First-principles data

At the HSE06 level, MnAs2 [Pnnm] (remark: doubtful: the cell isn't fully relaxed) shows a volume of the unit cell of 93.93 Å³, a number of formula units Z of 2 and a volume per atom of 15.65 Å³. At the PET-MAD-S 1.6+D3(BJ) (machine-learned potential) level, MgCl$_2$ (anhydrous magnesium chloride) [Fm$\bar{3}$m] shows a unit cell volume of 248.7 Å³ and a number of atoms in the cell of 12. According to r2SCAN, Ta$_2$NiSi$_2$ [Immm] has a volume of the conventional unit cell of 139.3 Å³ and a number of atoms in the cell of 10. At the r²SCAN+rVV10 level, SbSeI [Pnma] shows a unit cell volume of 384.2 Å³ and a number of atoms in the cell of 12. According to PBEsol, Mg4RhPdGe2 [P-6m2] has a volume of the unit cell (Z = 1) of 138.7 Å³. At the r2SCAN level, CaIr$_2$Al$_5$ [Immm] shows a unit cell volume of 288.2 Å³ and a number of formula units Z of 2. At the PBEsol level, TaGe [P213] shows a unit-cell volume of 131.7 Å³ and a number of formula units Z of 4. At the HSE06 level, Mg2ScPd2 [C2/m] shows a cell volume V of 177.1 Å³ and a number of atoms in the cell of 10.